TiTa2NbC4 (P2/m)
functional: DFT-r2SCAN
shear modulus μ: 224 GPa
tensile modulus: 542 GPa
Poisson's ratio: 0.21
density: 10.5 g/cm³
bulk modulus (K): 312 GPa
Ranganathan–Ostoja-Starzewski anisotropy index: 0.13

Cu3ZnSi (R-3m)
functional: DFT-r2SCAN
E_f: -0.01 eV atom⁻¹